Task: estimate the DFT (r2SCAN) result for Ti₂CaBaO₆ [Amm2].
Answer: largest phonon frequency in the Brillouin zone 831 cm-1, highest LO phonon frequency at Γ 823 cm-1, arithmetic mean of the phonon frequencies 338 cm-1, Debye temperature from the mean lattice vibrational frequency 648 K, width of the largest phonon bandgap 61 cm-1 and zero-point energy 62.8 meV per atom

Task: estimate the DFT (r2SCAN) result for AuRb₃Si₄ [Pmmn].
Answer: largest phonon frequency in the Brillouin zone 468 cm-1, arithmetic mean of the phonon frequencies 160 cm-1, Debye temperature from the mean lattice vibrational frequency 308 K, width of the largest phonon bandgap 93 cm-1, zero-point energy 29.8 meV per atom and specific heat cv at 298 K 0.327 J g⁻¹ K⁻¹

Task: estimate the DFT (r2SCAN) result for HgAg₄Ge₂S₇ [Cc].
Answer: largest phonon frequency in the Brillouin zone 422 cm-1, highest LO phonon frequency at Γ 422 cm-1, arithmetic mean of the phonon frequencies 175 cm-1, Debye temperature from the mean lattice vibrational frequency 335 K, width of the largest phonon bandgap 26 cm-1 and zero-point energy 32.5 meV per atom

Task: estimate the r2SCAN+U result for NiSrTeO₆ [P312].
Answer: largest phonon frequency in the Brillouin zone 719 cm-1, highest LO phonon frequency at Γ 718 cm-1, arithmetic mean of the phonon frequencies 400 cm-1, Debye temperature from the mean lattice vibrational frequency 767 K, width of the largest phonon bandgap 124 cm-1 and zero-point energy 74.4 meV per atom